Calculated properties

- Rh3 Ru1 in Pm-3m: HISS unit cell volume 53.12 Å³, number of atoms in the cell 4
- Br1 Sb1 Se1 in R3m: r2SCAN+rVV10 unit cell volume (hexagonal axes, 9 atoms) 271.8 Å³
- Se2 Sn1 Zn1 in P-6m2: r2SCAN+rVV10 cell volume 243.0 Å³, number of formula units Z 2, volume per atom 30.37 Å³
- O5 Sr2 Ti2 in P4/mmm: r2SCAN meta-GGA volume of the conventional unit cell (Z = 1) 117.3 Å³
- Fe9 Sc1 Ti2 in R-3m: r2SCAN meta-GGA unit-cell volume (hexagonal axes) 485.6 Å³, number of formula units Z 3
- B1 YN: PET-MAD-S 1.6 (machine-learned potential) unit cell volume (8 atoms) 118.2 Å³, volume per atom 14.77 Å³
- In1 S1 Sb3 Se4 Te1 in Cm: r2SCAN+D3(BJ)-ATM unit cell volume 561.5 Å³, number of atoms in the cell 20
- CsRbPtCl6 in F-43m: GGA-PBE unit-cell volume 1114 Å³, number of atoms in the cell 36
- K3 Na1 Se8 Sn3 in P4/nbm: r2SCANh volume of the conventional unit cell 933.0 Å³, number of atoms in the cell 30, volume per atom 31.10 Å³
- Li3 O13 V6 in Cm: r2SCAN+U conventional cell volume 469.0 Å³, number of atoms in the cell 44
- In7Si2 in P21/c: r2SCAN meta-GGA conventional cell volume (72 atoms) 1858 Å³, volume per atom 25.80 Å³
- Cu1 In4 in Ccce: MACE-MPA-0 (machine-learned potential) unit-cell volume 477.1 Å³, number of atoms in the cell 20
- Ge1 Mo2 Si7 W2 in I4mm: r2SCAN+SOC unit-cell volume 326.1 Å³, number of formula units Z 2
- Fe1 Ga1 Ir1 Ti1 in F-43m: vdW-DF-C09 unit-cell volume (16 atoms) 211.3 Å³, volume per atom 13.21 Å³
- Ba2LaFe3O9 in P-3m1: r2SCAN meta-GGA cell volume V (15 atoms) 181.8 Å³
- Rb3NiO2(O2)2 in P-1: r2SCAN+U cell volume V (20 atoms) 396.0 Å³